Computed values

Task: estimate the r2SCAN0 result for InRbS2 (C2/c).
Answer: heat of formation -1.24 eV/atom

Q: What does PET-MAD-S 1.6 (machine-learned potential) give for Zn3Cd2S2Te3 (R3m)?
A: The heat of formation is -0.65 eV/atom.

Task: estimate the BLYP result for Al3Cu2RhSc3 (P-62m) (remark: doubtful: it includes the strain energy of another functional's geometry).
Answer: heat of formation -0.64 eV/atom

Task: estimate the DFT (r2SCAN) result for BiYCeO2 (I4mm).
Answer: heat of formation -2.90 eV/atom

Q: What does r2SCAN+rVV10 give for BaS3 (Aea2)?
A: The heat of formation is -1.27 eV/atom.

Task: estimate the DFT (r2SCAN) result for Sn2Ir5 (P4/mmm).
Answer: heat of formation 0.20 eV/atom

Task: estimate the DFT (r2SCAN) result for Sn2Pd2ZrHf (Pm).
Answer: heat of formation -0.82 eV/atom

Task: estimate the DFT (r2SCAN) result for Cu4La3Sb4O2 (I4/mmm).
Answer: heat of formation -1.36 eV/atom

Q: What does DFT (r2SCAN) give for Fe6GeB2 (Immm)?
A: The heat of formation is -0.09 eV/atom.

Task: estimate the PET-OMat-S (machine-learned potential) result for NiSiP2 (P3m1).
Answer: heat of formation -0.26 eV/atom

Q: What does DFT (PBEsol) give for Li2BaPb3 (P6/mmm)?
A: The heat of formation is -0.43 eV/atom.

Q: What does DFT (r2SCAN) give for La4RuIr (Cmmm)?
A: The heat of formation is -0.48 eV/atom.